With r2SCAN meta-GGA, we obtain for IrSiSe [P2₁/c, #14] a rigidity modulus of 95.2 GPa, an elastic modulus of 238 GPa, a Poisson's ratio of 0.25, a theoretical density of 9.55 g/cc, an inverse volume compressibility of 156 GPa and a universal anisotropy of 0.32. Calculations on Cs4LaAc3S8 [R-3m] with r2SCAN+rVV10 yield a rigidity modulus of 21.1 GPa, an elastic modulus of 53.7 GPa, a Poisson's ratio of 0.27, a theoretical density of 4.91 g/cc, an inverse volume compressibility of 39.2 GPa and a universal anisotropy of 0.64. Calculations on BaCrSb [P4/nmm] with r2SCAN+rVV10 yield a rigidity modulus of 23 GPa and an elastic modulus of 58 GPa. Calculations on RbSnS₃ [P1̄, #2] with r2SCAN+rVV10 yield a rigidity modulus of 10 GPa and an elastic modulus of 27 GPa. With r2SCAN meta-GGA, we obtain for Ta2Ni3Pt2 [C2/m] a rigidity modulus of 88.1 GPa, an elastic modulus of 237 GPa, a Poisson's ratio of 0.35, a theoretical density of 15.9 g/cc, an inverse volume compressibility of 254 GPa and a universal anisotropy of 1.5. Calculations on CaZn₂Al₆ [P4/mmm, #123] with r2SCAN meta-GGA yield a rigidity modulus of 35.0 GPa, an elastic modulus of 91.1 GPa, a Poisson's ratio of 0.30, a theoretical density of 3.47 g/cc, an inverse volume compressibility of 76.4 GPa and a universal anisotropy of 0.19. Calculations on Mn₂Fe₃V(PO₄)₆ [R3, #146] with r2SCAN+U yield a rigidity modulus of 57.2 GPa, an elastic modulus of 150 GPa, a Poisson's ratio of 0.32, a theoretical density of 3.38 g/cc, an inverse volume compressibility of 135 GPa and a universal anisotropy of 0.13. Calculations on MgGa₅N₆ [P31m, #157] with r2SCAN meta-GGA yield a rigidity modulus of 76 GPa and an elastic modulus of 200 GPa. Calculations on Ti₂TaMo₂ [R3̄m, #166] with r2SCAN meta-GGA yield a rigidity modulus of 65.4 GPa, an elastic modulus of 175 GPa, a Poisson's ratio of 0.34, a theoretical density of 9.48 g/cc and an inverse volume compressibility of 184 GPa. With r2SCAN+rVV10, we obtain for Hg₃H₂As₂O₈ [C2/c, #15] a rigidity modulus of 20.2 GPa, an elastic modulus of 53.5 GPa, a Poisson's ratio of 0.33, a theoretical density of 7.35 g/cc, an inverse volume compressibility of 39.7 GPa and a universal anisotropy of 3.0. With r2SCAN+rVV10, we obtain for CaICl [C2/m] a rigidity modulus of 5.9 GPa, an elastic modulus of 15.6 GPa, a Poisson's ratio of 0.33, a theoretical density of 3.28 g/cc, an inverse volume compressibility of 14.2 GPa and a universal anisotropy of 12. Calculations on CaZr₂F₁₀ [C2/c, #15] with r2SCAN meta-GGA yield a rigidity modulus of 22.1 GPa, an elastic modulus of 57.7 GPa, a Poisson's ratio of 0.31, a theoretical density of 3.67 g/cc, an inverse volume compressibility of 47.3 GPa and a universal anisotropy of 2.7.